compound; theory; remark; result
Fm-3m PbS(100) on I4/mmm Ba2SnO4(001); r2SCAN+rVV10 with HSE06 band edges; -; "VBM of PbS relative to Ba2SnO4 2.55 eV; CBM of PbS relative to Ba2SnO4 -1.43 eV"
AgIn5Se8(001) deposited on Cu2CdGeSe4(001); r2SCAN+rVV10 with HSE06 band edges; -; "VBM of AgIn5Se8 relative to Cu2CdGeSe4 -1.05 eV; CBM of AgIn5Se8 relative to Cu2CdGeSe4 -0.699 eV"
ZnTe(111)B deposited on Sb2Te3(0001); r2SCAN+rVV10 with HSE06 band edges; -; "VBM of ZnTe relative to Sb2Te3 0.445 eV; CBM of ZnTe relative to Sb2Te3 2.27 eV"
cubic GeTe(100) deposited on AlInP2(100) [zincblende (110)]; r2SCAN+rVV10 with HSE06 band edges; -; "VBM of GeTe relative to AlInP2 0.68 eV; CBM of GeTe relative to AlInP2 -1.23 eV"
Cu3VS4(110) deposited on Si(110), lattice match 2; r2SCAN+rVV10 with HSE06 band edges; -; "VBM of Cu3VS4 relative to Si -0.812 eV; CBM of Cu3VS4 relative to Si 0.0738 eV"
PrOBr(001) deposited on zinc-blende BN(100); r2SCAN+rVV10 with HSE06 band edges; 4f levels left out; "VBM of PrOBr relative to BN -1.49 eV; CBM of PrOBr relative to BN -1.91 eV"
InN(0001)A deposited on CaZn2As2(0001); r2SCAN+rVV10 with HSE06 band edges; -; "VBM of InN relative to CaZn2As2 -1.10 eV; CBM of InN relative to CaZn2As2 -1.63 eV"
SrIn2P2(0001) deposited on GaAs(111)B; r2SCAN+rVV10 with HSE06 band edges; -; "VBM of SrIn2P2 relative to GaAs 0.312 eV; CBM of SrIn2P2 relative to GaAs 0.00865 eV"
Nb2Se9(010) deposited on InSe(0001) (P63/mmc); r2SCAN+rVV10 with HSE06 band edges; -; "VBM of Nb2Se9 relative to InSe -0.15 eV; CBM of Nb2Se9 relative to InSe 0.22 eV"
ZnGeAs2(110) deposited on SiGe(110); r2SCAN+rVV10 with HSE06 band edges; -; "VBM of ZnGeAs2 relative to SiGe -0.196 eV; CBM of ZnGeAs2 relative to SiGe -0.183 eV"
SrMg2N2(0001) deposited on SiO2(101) (P41212), lattice match 2; r2SCAN+rVV10 with HSE06 band edges; -; "VBM of SrMg2N2 relative to SiO2 3.35 eV; CBM of SrMg2N2 relative to SiO2 -1.26 eV"
BeTe(110) deposited on cubic GaN(110); r2SCAN+rVV10 with HSE06 band edges; -; "VBM of BeTe relative to GaN 1.72 eV; CBM of BeTe relative to GaN 1.10 eV"
P-421m BaSe3(100) on P-1 In4Sn3O12(001); r2SCAN+rVV10 with HSE06 band edges; -; "VBM of BaSe3 relative to In4Sn3O12 2.41 eV; CBM of BaSe3 relative to In4Sn3O12 1.49 eV"
SrZnO2(001) deposited on SrGd2O4(100); r2SCAN+rVV10 with HSE06 band edges; 4f levels left out; "VBM of SrZnO2 relative to SrGd2O4 0.46 eV; CBM of SrZnO2 relative to SrGd2O4 -0.77 eV"
InAs(100) deposited on InP(100), lattice match 2; r2SCAN+rVV10 with dielectric-dependent hybrid r2SCAN band edges; -; VBM of InAs relative to InP 0.43 eV
R3m BaTiO3(11-20) on C2/m Sb2AsS2(20-1); r2SCAN+rVV10 with HSE06 band edges; -; "VBM of BaTiO3 relative to Sb2AsS2 -3.09 eV; CBM of BaTiO3 relative to Sb2AsS2 -0.03 eV"
ZnO(11-20) deposited on CaTiO3(010); r2SCAN+rVV10 with HSE06 band edges; -; "VBM of ZnO relative to CaTiO3 0.469 eV; CBM of ZnO relative to CaTiO3 -0.936 eV"
KMgF3(110) deposited on ThO2(110); r2SCAN+rVV10 with HSE06 band edges; -; "VBM of KMgF3 relative to ThO2 -3.06 eV; CBM of KMgF3 relative to ThO2 0.704 eV"
P63/mmc WSe2(0001) on P-3m1 Hf2N2S(0001); r2SCAN+rVV10 with HSE06 band edges; -; "VBM of WSe2 relative to Hf2N2S 1.02 eV; CBM of WSe2 relative to Hf2N2S 0.684 eV"
LiCl(100) deposited on Ba2ZrS4(001); r2SCAN+rVV10 with HSE06 band edges; -; "VBM of LiCl relative to Ba2ZrS4 -2.37 eV; CBM of LiCl relative to Ba2ZrS4 4.16 eV"
Ar(100) deposited on PbClF(001); r2SCAN+rVV10 with HSE06 band edges; -; VBM of Ar relative to PbClF -2.83 eV
CuInS2(101) deposited on AgAlS2(101), lattice match 2; r2SCAN+rVV10 with dielectric-dependent hybrid r2SCAN band edges; this method missed its lab check; "VBM of CuInS2 relative to AgAlS2 1.21 eV; CBM of CuInS2 relative to AgAlS2 -1.43 eV"
BeTe(110) deposited on CuInSe2(110); HSE06 hybrid DFT; -; VBM of BeTe relative to CuInSe2 0.10 eV
SnO2(110) deposited on RbIO3(11-20); r2SCAN+rVV10 with HSE06 band edges; -; "VBM of SnO2 relative to RbIO3 -1.48 eV; CBM of SnO2 relative to RbIO3 -2.21 eV"